Simulation summary

TiAs2O7 (C2/c, No. 15), Ti-on-As antisite defect (Ti_As)
functional: r2SCAN with HSE06 band edges
E_ZPL (electron capture, initial charge 0): 3.49 eV
Franck–Condon shift for electron capture at charge 0: 1.17 eV
average phonon energy ⟨ħω⟩ for electron trapping at a defect of charge 0: 72 meV
S (Huang–Rhys, lower bound) for e⁻ capture at q = 0: 16.4
classical activation energy for non-radiative electron capture by a centre of charge 0: 1.15 eV
emission peak energy for radiative electron capture in charge state 0: 2.32 eV

Sr2P2S6 (P21/c), Cl on S's site, site 4e at 0.36 0.5 0.26
functional: r2SCAN with HSE06 band edges
remark: further charges may be stable
E_ZPL (hole capture, initial charge -1): 2.14 eV
reorganization energy for hole capture by the q = -1 defect: 0.88 eV
mean phonon energy Eph for capture of a hole by the -1 charge state: 28 meV
Huang–Rhys factor (lower bound) for hole capture in the -1 charge state: 31.1
classical activation barrier to radiationless hole capture at a centre of charge -1: 0.46 eV
free-to-bound emission peak (radiative hole capture, initial q = -1): 1.27 eV

KCu2SeS (I4mm)
functional: r2SCAN
enthalpy of formation: -0.68 eV per atom

cubic ScN(100)/cubic NaF(100) junction
functional: r2SCAN+rVV10
work of separation per unit area: 1.35 J/m²
shortest nearest-neighbour distance across the interface: 2.36 Å
interfacial dipole shift: 2.03 eV

Ir2RhNpB2 (Cmmm, No. 65)
functional: r2SCAN
worst-axis resistivity scaling figure of merit ρ0 × λ: 28.9 ×10⁻¹⁶ Ω m²
spin polarisation of the current: -9 %

AgCs5O2Te (P4/mmm, No. 123)
functional: PBEsol
volume: 37.6 Å³/atom

Ga-1212 (GaCu2YSr2O7), double counting: fixed, bands: pbesol, kelvin: 600
functional: PBEsol+DMFT at 600 K with a fixed double counting, paramagnetic
DMFT spectral gap in the paramagnetic state: 0.0 eV
DMFT mass enhancement 1/Z: 2.83
DMFT Sommerfeld coefficient per mole of formula units: 13.4 mJ/(mol K²)
DMFT long-time local moment along one axis in the paramagnetic state, maximum over sites: 0.34 μ_B
largest single-axis instantaneous local moment from dynamical mean-field theory: 0.822 μ_B

Sb(0001) on Ta-ended TaN(10−12) (tungsten carbide structure)
functional: r2SCAN+rVV10
interface separation energy: 2.23 J/m²
wetting angle: 0 °
film–substrate separation: 1.89 Å

Sc2Se3 (001) surface (Fddd, No. 70), ScSe2 termination above Sc2Se2, from the bulk band edges
functional: r2SCAN
surface ionization potential: 5.33 eV

BiCaLiCl6 (P-31c, No. 163)
functional: r2SCAN+rVV10
in-plane (ab) electron effective mass: 1.6 mₑ

AlSrSiN3 (P21, No. 4)
functional: r2SCAN
largest linear electro-optic coefficient: 1.57 pm/V
max. electro-optic FOM (n³r): 15.2 pm/V
highest n³r normalized by the relative permittivity in the field direction: 1.37 pm/V

TiFeF6 (C2, No. 5)
functional: r2SCAN+U
net magnetization: 0.00 μB/atom

Ta7DyO19 (P-6c2, No. 188)
functional: r2SCAN
average QTAIM charge of Dy: 2.30 e
average QTAIM charge of Ta: 3.08 e
average QTAIM charge of O: -1.25 e

Mo2KRb3O8 (P-3m1, No. 164)
functional: HSE06
computed band-gap energy: 6.14 eV

TaAlSr4O8 (Cmmm, No. 65)
functional: r2SCAN shifted to the HSE06 gap
refractive index n (λ → ∞): 1.92
ε_inf: 3.67
index of refraction at 589 nm: 1.95
birefringence in the long-wavelength limit: 0.011
birefringence value (Δn) at λ = 589 nm: 0.014
Abbe number: 38

ThCo3 (R-3m)
functional: r2SCAN
minimum Co–Co interatomic distance: 2.43 Å
Th–Co nearest-neighbor distance: 2.84 Å

Cs5S3 (I4/m, No. 87)
functional: r2SCAN+rVV10
average atomic basin volume of cesium from Bader analysis: 36.4 Å3
average atomic basin volume of sulfur from Bader analysis: 38.1 Å3

Zn4SSe2Te (Amm2, No. 38)
functional: Stillinger-Weber (force field)
lowest zone-center optical phonon frequency (negative if imaginary): 79.04 1/cm

Zn5Ag6Mg (Immm, No. 71)
functional: r2SCAN
remark: metallic, and in good metals electrons carry most of the heat
Pugh ratio (K/G): 3.61
longitudinal elastic wave velocity (vl): 3.95 km/s
transverse elastic wave velocity vt: 1.78 km/s
mean acoustic wave velocity: 2.01 km/s
T_Debye: 238 K
glass limit of κ_lat: 0.66 W/(m·K)

tetragonal garnet CaGeO3, Ca vacancy (V_Ca), Wyckoff site 16f, x = 0.12, y = 0.0, z = 0.25, optimal growth conditions for forming this defect
functional: r2SCAN with HSE06 band edges
remark: further charges may be stable
formation energy in the +4 charge state with the Fermi level at the valence band maximum: 3.52 eV
formation energy in the +2 charge state with the Fermi level at the valence band maximum: 3.07 eV
formation energy in the +1 charge state with the Fermi level at the valence band maximum: 3.64 eV
formation energy in the 0 charge state with the Fermi level at the valence band maximum: 4.58 eV
formation energy in the -1 charge state with the Fermi level at the valence band maximum: 5.61 eV
formation energy in the -2 charge state with the Fermi level at the valence band maximum: 7.71 eV

Ni3FeY2P4 (P-4m2, No. 115)
functional: r2SCAN
average atomic basin volume of yttrium from Bader analysis: 14.0 Å3
average atomic basin volume of iron from Bader analysis: 11.9 Å3
average atomic basin volume of nickel from Bader analysis: 12.0 Å3
average atomic basin volume of phosphorus from Bader analysis: 16.8 Å3

InPt4 (001) surface (Imma, No. 74), film thickness 13.9 Å
functional: PBEsol
work function φ: 4.79 eV

AlN, Zn–Li defect pair (Zn_Al–Li_Al)
functional: HSE06
remark: shallow levels aren't counted
highest stable q: 1 e
most negative stable charge state: -3 e

SnRhTb (P-62m, No. 189), neutral Sn vacancy (V_Sn), Sn-rich
functional: r2SCAN
defect formation enthalpy ΔHf: 2.53 eV